Computed values

Task: estimate the DFT-LDA result for GeAs2Te4 (space group R-3m).
Answer: unit cell volume (hexagonal axes) 559.5 Å³ and number of formula units Z 3

Task: estimate the MS0 result for TaNbInC (space group P-6m2).
Answer: unit cell volume (8 atoms) 123.8 Å³ and volume per atom 15.47 Å³

Task: estimate the HSE result for Th3P4-type La3Se4.
Answer: unit cell volume (28 atoms) 744.0 Å³

Q: What does r²SCAN give for Th2Ge2SiTe (space group Ama2)?
A: The unit cell volume (Z = 4) is 606.2 Å³ and the volume per atom is 25.26 Å³.

Task: estimate the HSE result for In2S2Se (space group I4_1md).
Answer: unit cell volume (Z = 4) 632.7 Å³ and volume per atom 31.64 Å³

Task: estimate the HSE result for PdGaO2 (space group R-3m).
Answer: unit cell volume (hexagonal axes) 135.0 Å³ and number of atoms in the cell 12

Task: estimate the EAM (force field) result for AgCu5 (space group P4/mmm).
Answer: unit cell volume 78.19 Å³, number of atoms in the cell 6 and volume per atom 13.03 Å³

Q: What does r²SCAN give for BaIn2Se4 (space group P4/nbm)?
A: The unit cell volume (Z = 2) is 447.6 Å³ and the volume per atom is 31.97 Å³.

Task: estimate the r²SCAN result for Li3N (space group Pm-3m).
Answer: unit cell volume 58.96 Å³ and number of atoms in the cell 4

Q: What does GGA-PBEsol give for ZrNi6Ge6 (space group P6/mmm)?
A: The unit cell volume is 170.5 Å³, the number of formula units Z is 1 and the volume per atom is 13.12 Å³.

Q: What does r²SCAN give for HgSeSO7 (space group P21)?
A: The unit cell volume is 319.8 Å³ and the number of formula units Z is 2.

Q: What does PET-OMat-S (machine-learned potential) give for RbCrS2 (space group R3m)?
A: The unit cell volume (hexagonal axes, Z = 3) is 263.1 Å³ and the volume per atom is 21.92 Å³.

Task: estimate the DFT-LDA result for BaAg2SiSe4 (space group I222).
Answer: unit cell volume 390.0 Å³ and number of formula units Z 2

Task: estimate the r2SCAN+U result for VReO6 (space group R3).
Answer: unit cell volume (hexagonal axes) 291.8 Å³ and number of atoms in the cell 24

Task: estimate the MACE-MPA-0+D3(BJ) (machine-learned potential) result for In3Ga2AsSb4 (space group Imm2).
Answer: unit cell volume 621.2 Å³ and number of formula units Z 2

Q: What does r²SCAN give for ScRh2Al (space group Fm-3m)?
A: The unit cell volume (Z = 4) is 236.5 Å³.

Task: estimate the r2SCAN+rVV10 result for C12H9ClN2O2Ru (space group P-1).
Answer: unit cell volume (54 atoms) 594.0 Å³ and volume per atom 11.00 Å³

Q: What does HSE06+D3 give for ErPO4 (space group I41/amd)?
A: The unit cell volume (Z = 4) is 274.3 Å³.

Q: What does r2SCAN-L give for LiGaO2 (space group R-3m)?
A: The unit cell volume (hexagonal axes) is 130.1 Å³, the number of atoms in the cell is 12 and the volume per atom is 10.84 Å³.

Q: What does r²SCAN give for BaNiIr (space group Imma)?
A: The unit cell volume is 230.6 Å³ and the number of formula units Z is 4.

Q: What does GGA-PBEsol give for cubic SrNbO3?
A: The unit cell volume (Z = 1) is 64.62 Å³.

Task: estimate the GGA-PBEsol result for WMo2N3 (space group P6_3/mmc).
Answer: unit cell volume 118.3 Å³, number of atoms in the cell 12 and volume per atom 9.860 Å³

Task: estimate the r2SCAN+rVV10 result for NiTcCl6 (space group Fm-3m).
Answer: unit cell volume (Z = 4) 847.7 Å³ and volume per atom 26.49 Å³

Q: What does HSEsol give for Hf2Sn (space group I4/mmm)?
A: The unit cell volume (6 atoms) is 127.2 Å³.